Simulation summary

compound; symmetry; functional; result
chalcopyrite MgSiAs2; #122; r2SCAN+rVV10; unit-cell volume (Z = 4) 371.0 Å³
Sc2InC MAX phase; -; DFT-PBEsol; "unit-cell volume 144.4 Å³; number of atoms in the cell 8"
Li3Cr2TiSe6; #12; DFT (r2SCAN); "unit-cell volume (Z = 2) 452.4 Å³; volume per atom 18.85 Å³"
InAlTe3; R3m; optB88-vdW; "unit-cell volume (hexagonal axes) 456.1 Å³; number of formula units Z 3"
Au2P3; C2/m; DFT (r2SCAN); unit-cell volume (20 atoms) 384.2 Å³
ZrCuSiAs; #129; PET-MAD-S 1.6 (machine-learned potential); unit-cell volume (Z = 2) 129.6 Å³
La2MgPd4Zn3; #115; DFT (r2SCAN); "unit-cell volume 197.2 Å³; number of formula units Z 1"
Ba2Rh4SnSb3; #115; DFT (r2SCAN); "unit-cell volume 231.7 Å³; number of formula units Z 1"
TiCu; #187; MACE-MPA-0 (machine-learned potential); unit-cell volume (2 atoms) 29.08 Å³
SnSe2; #205; hybrid DFT (HSE06); "unit-cell volume (Z = 4) 359.0 Å³; volume per atom 29.91 Å³"
GeS2; Fdd2; MACE-MPA-0 (machine-learned potential); "unit-cell volume 2124 Å³; number of atoms in the cell 72; volume per atom 29.50 Å³"
ordered In0.5Al0.5N; #160; PET-MAD-S 1.6 (machine-learned potential); "unit-cell volume (hexagonal axes, 12 atoms) 154.7 Å³; volume per atom 12.89 Å³"
Nb2CrAg; P4/mmm; DFT (r2SCAN); "unit-cell volume 65.65 Å³; number of atoms in the cell 4; volume per atom 16.41 Å³"
BiSbSe3; #10; PET-MAD-S 1.6+D3(BJ) (machine-learned potential); "unit-cell volume (10 atoms) 278.9 Å³; volume per atom 27.89 Å³"
KNaLiP7; #61; DFT (r2SCAN); "unit-cell volume (80 atoms) 1932 Å³; volume per atom 24.15 Å³"
CaPb2WO6; #146; r2SCAN+rVV10; "unit-cell volume (hexagonal axes, Z = 3) 425.1 Å³; volume per atom 14.17 Å³"